| Crystal | Space group | Theory | Remark | Result |
|---|---|---|---|---|
| NbMoB3 | No. 63 | r²SCAN | - | net magnetic moment 0.00 μB per formula unit |
| Mg4Rh2AgAuSb4 | No. 82 | r²SCAN+rVV10 | - | total magnetic moment per formula unit 0.00 μB |
| TiVO4 | No. 30 | MVS | - | net magnetisation per formula unit 1.00 μ_B |
| Si2BAs | No. 21 | r²SCAN | - | total magnetic moment 0.00 μB per formula unit |
| MgV2Se4 | No. 119 | r²SCAN+rVV10 | - | total magnetic moment 4.00 μB per formula unit |
| orthorhombic Co2P | - | r²SCAN | - | total magnetic moment per formula unit 0.00 μB |
| Pd2O(SO4) | No. 64 | r²SCAN+rVV10 | - | total magnetic moment per formula unit 0.00 μB |
| NiCo4Pd | P2/m | N12 | another spin order may be lower | net magnetic moment 7.35 μB per formula unit |
| YZr2 | No. 191 | r²SCAN | - | total magnetic moment 0.00 μB per formula unit |
| In2ZrBr6 | No. 225 | r²SCAN | - | net moment per formula unit 0.00 μB |
| NaAg3VTe4 | No. 215 | PBEsol+SOC | another spin order may be lower | total spin moment 1.01 μB/formula unit |
| Mn3Al | I4/mmm | r²SCAN | - | total magnetic moment 2.02 μB per formula unit |